FePdIrO6 (P-31c) was studied in r2SCAN+U, where its absolute value of the spin moment μ_S at the Fe site (SOC included) equals 3.82 Bohr magnetons, its absolute value of the spin moment μ_S at the Ir site (SOC included) equals 0.52 Bohr magnetons and its spin contribution to the total magnetic moment with SOC equals 3.32 μB per formula unit.
orthorhombic CsPtRbS2 (No. 44) was studied in HSE06, where its theoretical energy band gap equals 2.38 eV.
BaMg2MnSe4 (Cmcm) was studied in r2SCAN+rVV10 shifted to the HSE06 gap, where its refractive index at 589 nm for light polarized along a equals 2.57, its refractive index n_b at 589 nm equals 2.54 and its index of refraction along c at a wavelength of 589 nm equals 2.56.
BiTeAt (P3m1) was studied in r2SCAN + spin-orbit coupling, where its spin splitting ΔE_VB equals 190 meV, its conduction-electron spin splitting equals 440 meV and its linear spin-splitting coefficient of the conduction band equals 3.9 eV Å.
NaAl(CO3)(OH)2 (Imma) was studied in HSE06, where its theoretical energy band gap equals 7.06 eV.
Within r2SCAN, hexagonal B4TaU (No. 191) is found to have a 6d orbital population per U atom (occupied states) of 2.6, a DOS-weighted average of E − E_F over occupied U 6d states of -4.12 eV, a 5f orbital population per U atom (occupied states) of 3.0, a DOS-weighted average of E − E_F over occupied U 5f states of -1.21 eV, a 5d orbital population per Ta atom (occupied states) of 3.8 and a DOS-weighted average of E − E_F over occupied Ta 5d states of -4.50 eV.
Y2SnSe (Cmcm) was studied in r2SCAN, where its mean atomic volume equals 25.9 A^3/atom.
amorphous Ge19Te81 was studied in HSE06 (remark: a learned potential made the glass), where its theoretical E_g (without band tails) equals 1.266 eV.
Within r2SCAN, monoclinic GdLa15O24 (No. 5) is found to have a Gd atomic magnetic moment μ(Gd) of 6.87 Bohr magnetons.
Within r2SCAN, tetragonal Cl3KMg (No. 127) is found to have a principal component of the electric field gradient at the potassium site of 1.45 ×10²¹ V/m², a η of the EFG at K of 0.31, a magnitude of C_Q(K) of 2.11 MHz, a highest K NQR frequency of 1.07 MHz, a principal component of the electric field gradient at the magnesium site of 0.32 ×10²¹ V/m² and a η of the EFG at Mg of 0.00.
Within HSE06 + spin-orbit coupling, mobile holes (h⁺) in orthorhombic B4Ti3 (No. 71) is found to have a thermopower S with 1e+18 carriers/cm³ at 900 K of -3 uV/K, a thermopower S with 1e+19 carriers/cm³ at 900 K of -3 uV/K, a thermopower S with 1e+20 carriers/cm³ at 900 K of -3 uV/K and a thermopower S with 1e+21 carriers/cm³ at 900 K of -2 uV/K.
Within r2SCAN, Co3S4 (Fd-3m) is found to have an antiferromagnetic ordering temperature of 248 K, a magnetic transition temperature (MFA) of 346 K, a Curie-Weiss temperature θ_CW of -281 K, a magnon energy bandwidth of 69 meV and a maximum spin-wave velocity of 29 km/s.
Cu2U3Se7 (P63) was studied in r2SCAN, where its magnetisation μ_0M equals 0.26 T.
monoclinic Mg3STe2 (No. 9) was studied in M05-2X, where its theoretical minimum direct energy gap equals 5.196 eV.
Within r2SCAN, α-CsO4Re (No. 141) (remark: has imaginary modes; without LO-TO splitting) is found to have a maximum zone-center phonon frequency (no LO-TO splitting) of 1005 cm⁻¹.
Within r2SCAN, orthorhombic Ta5W (No. 65) is found to have a single-crystal elastic constant C44 of 73.8 GPa, a single-crystal elastic constant C55 of 65.5 GPa and a single-crystal elastic constant C66 of 70.9 GPa.